DFT results

PtSbTe (No. 198), compare: mixture by LDA against the same mixture relaxed again → energy in LDA above the mixture of its competing phases 40 meV per atom
monoclinic NbSb2(001)/cubic TaN(100) by r²SCAN+rVV10 → work of separation 2.28 J/m², shortest distance across 2.13 Å, contact potential 0.570 eV
PtCuAl (P-3m1) by DFT (PBEsol) → lowest optical phonon at the zone centre (negative if imaginary) 65.84 cm⁻¹
A-site-ordered perovskite PrCu3Mn4O12 by r²SCAN+U → electrons per atom (filled shells, Pr 5d) 1.2, band centre from the Fermi level (filled shells, Pr 5d) -4.25 eV, electrons per atom (filled shells, Cu 3d) 9.2, band centre from the Fermi level (filled shells, Cu 3d) -4.15 eV, electrons per atom (filled shells, Mn 3d) 4.8, band centre from the Fermi level (filled shells, Mn 3d) -4.92 eV
CrHBr4 (No. 15) by hybrid DFT (HSE06) → calculated band gap 2.96 eV
mullite-type LaMn2O5 by r²SCAN+U → mean Bader basin volume (La) 17.4 Å³, mean Bader basin volume (Mn) 8.0 Å³, mean Bader basin volume (O) 12.6 Å³
Rb2CoFeSe4 (Fddd) by r²SCAN+rVV10 → mean Bader basin volume (Rb) 28.1 Å³, mean Bader basin volume (Co) 13.1 Å³, mean Bader basin volume (Fe) 12.6 Å³, mean Bader basin volume (Se) 36.2 Å³
C10H12N4O2SZn (No. 2) by r²SCAN+rVV10 → volume 9.6 Å³/atom